Calculated properties

K5LiGe2O7 in P21/c | hybrid DFT (HSE06) | theoretical least direct gap 5.02 eV | theoretical band gap with spin-orbit coupling 5.01 eV
SrAg2ZnF6 in P21/c | DFT (r2SCAN) | volume 14.6 Å³/atom
Ca2LaInN in P4/mmm | HISS | density of states within about 0.2 eV of the Fermi level 0.523 states/eV per atom
ZrSn4Se10 in P-3m1, neutral tin vacancy (site 2 of 2), 45-atom host supercell | TASK (remark: doubtful: the cell's symmetry or starting geometry may have kept it from a lower structure) | net spin moment of the cell 0.222 μB | largest spin moment on one atom 0.058 μB
ZrCuGe2 in P4/nmm | DFT (r2SCAN) | bulk modulus 126 GPa
LaCOB in Cm | DFT (r2SCAN) | nearest neighbours (B–O) 1.37 Å | nearest neighbours (Ca–O) 2.30 Å | nearest neighbours (La–O) 2.30 Å
ilmenite-type zinc metastannate | derived from AMSET without the carriers' screening of phonons (r2SCAN's bands fitted to HSE06's, with spin-orbit coupling), and from the phonons' Boltzmann equation (r2SCAN) | peak figure of merit with electrons at 900 K for the lattice scaled from 300 K 0.099
ZnO/Mg0.3125Cd0.125Zn0.5625O on ZnO(0001) | HSE06 + SOC | electron barrier from the first layer into the second 0.097 eV | theoretical first layer's gap 2.472 eV | theoretical second layer's gap 2.692 eV